Co4Rh5Pt (space group Amm2) / r2SCAN / volume of the conventional unit cell (Z = 2) 261.0 Å³
BaSr2O3 (space group Immm) / LDA / unit cell volume 210.0 Å³ / number of formula units Z 2